Simulation summary

Pt4Ti (R-3m) / SevenNet-0 (machine-learned potential) / cell volume (hexagonal axes): 232.4 Å³ / number of formula units Z: 3 / volume per atom: 15.49 Å³
orthorhombic platinum monosilicide (Pnma) / PET-OMAD-S (machine-learned potential) / volume of the conventional unit cell: 119.0 Å³ / number of atoms in the cell: 8